At the PBEsol level, tetragonal AlInP2 (space group P-4m2, #115) shows a unit cell volume (4 atoms) of 90.80 Å³ and a volume per atom of 22.70 Å³. At the HSEsol level, BaGa4Se7 (space group Pc) shows a unit cell volume (Z = 2) of 623.0 Å³. At the LDA level, cubic Mo3P (trimolybdenum phosphide) (space group Pm-3n, #223) shows a conventional cell volume of 111.1 Å³ and a number of atoms in the cell of 8. According to r2SCAN, orthorhombic GeNi3Y4 (space group Pmm2, #25) has a volume of the unit cell (Z = 1) of 167.4 Å³ and a volume per atom of 20.93 Å³. According to PBEsol, monoclinic CN4Rb4Si (space group C2/m, #12) has a unit cell volume of 445.6 Å³ and a number of atoms in the cell of 20. At the PBEsol level, orthorhombic LuNaRhSb (space group Imm2, #44) shows a unit cell volume of 148.5 Å³ and a number of atoms in the cell of 8. According to r2SCAN, rhombohedral C2Er4O (space group R-3m, #166) has a cell volume V (hexagonal axes, 21 atoms) of 373.2 Å³ and a volume per atom of 17.77 Å³. According to optB86b-vdW, monoclinic Pt3Se4Te2 (space group C2/m, #12) has a unit cell volume (Z = 2) of 396.9 Å³.